Compound, Space group, Method, Remark, Result
CaZnCdTeO6, R3, SevenNet-0 (machine-learned potential), -, "unit-cell volume (hexagonal axes, 30 atoms) 389.2 Å³; volume per atom 12.97 Å³"
Ba4Au7(BF4)F28, P1, r²SCAN, -, unit-cell volume 723.4 Å³; number of atoms in the cell 44
Gd2ZrO5, P21/c, r²SCAN, -, unit-cell volume 443.2 Å³; number of atoms in the cell 32; volume per atom 13.85 Å³
Rb2VCl3F, Immm, r²SCAN, not the ground state, unit-cell volume (Z = 2) 352.7 Å³
Cd2GeSe4, I-42m, MACE-MPA-0 (machine-learned potential), -, unit-cell volume 419.4 Å³; number of atoms in the cell 14
CaBiO3, P2_1/c, HSE, -, unit-cell volume 286.0 Å³; number of atoms in the cell 20
LiH4BO4, P2, r²SCAN+rVV10, -, unit-cell volume 72.50 Å³; number of atoms in the cell 10
Pb5HgSe6, C2/m, optPBE-vdW, -, unit-cell volume (24 atoms) 710.0 Å³; volume per atom 29.58 Å³
VCoB3, Cmcm, r²SCAN, -, unit-cell volume (20 atoms) 167.2 Å³; volume per atom 8.360 Å³
In3AsSb2, I-4m2, GGA-PBEsol, -, unit-cell volume (Z = 2) 389.3 Å³
lonsdaleite (C), -, GGA-PBE, -, unit-cell volume 22.94 Å³; number of atoms in the cell 4
Er, P6_3/mmc, rVV10, -, unit-cell volume (2 atoms) 61.62 Å³; volume per atom 30.81 Å³
CsAgF6, R-3, r²SCAN+rVV10, -, "unit-cell volume (hexagonal axes, 24 atoms) 397.4 Å³"
CsCl-type ZrRu, -, GGA-PBE, -, unit-cell volume (2 atoms) 35.07 Å³; volume per atom 17.54 Å³
pyrite-type MgSe2, Pa-3, r²SCAN, -, unit-cell volume 271.2 Å³; number of atoms in the cell 12
Sr2CaPd7Pt2, R-3m, r²SCAN, -, "unit-cell volume (hexagonal axes, Z = 3) 686.5 Å³"
CoN, F-43m, MS-PBEl, -, unit-cell volume 75.76 Å³; number of atoms in the cell 8; volume per atom 9.470 Å³
SrCuGe3, I4mm, SevenNet-0 (machine-learned potential), -, unit-cell volume (Z = 2) 204.8 Å³
In7GaAs8, Pmm2, MS2, -, unit-cell volume (16 atoms) 441.7 Å³
D019 YAl3, -, SCAN, -, unit-cell volume 156.2 Å³; number of formula units Z 2; volume per atom 19.52 Å³
Ti3V3MoFe, R-3, r²SCAN, -, unit-cell volume (hexagonal axes) 689.1 Å³; number of atoms in the cell 48
WO2, P6_3/mmc, rev-vdW-DF2, -, unit-cell volume (Z = 2) 69.73 Å³; volume per atom 11.62 Å³
V3Mo5, P4/mmm, HSE, -, unit-cell volume (Z = 1) 115.2 Å³
ScInSe3, P3m1, PET-MAD-S 1.6+D3(BJ) (machine-learned potential), -, unit-cell volume (5 atoms) 133.2 Å³
FePd3Pt, Cm, HSE, -, unit-cell volume (10 atoms) 147.0 Å³; volume per atom 14.70 Å³
Pb8Se3Te5, P2/m, LAK, -, unit-cell volume 562.9 Å³; number of formula units Z 1; volume per atom 35.18 Å³
CdAlSbSe, R3m, HSE, -, unit-cell volume (hexagonal axes) 348.5 Å³; number of formula units Z 3; volume per atom 29.04 Å³
HfZrS3, C2/m, MACE-MPA-0 (machine-learned potential), -, unit-cell volume 401.5 Å³; number of formula units Z 4
rock salt ScO, -, r²SCAN, -, unit-cell volume (8 atoms) 87.76 Å³; volume per atom 10.97 Å³
ScPt2Ga, P6_3/mmc, r²SCAN+SOC, -, unit-cell volume 135.9 Å³; number of formula units Z 2; volume per atom 16.99 Å³
BaHg, Pm-3m, r²SCAN, -, unit-cell volume 72.24 Å³; number of formula units Z 1; volume per atom 36.12 Å³
HfS3, Cmcm, r²SCAN+rVV10, -, unit-cell volume (Z = 4) 333.6 Å³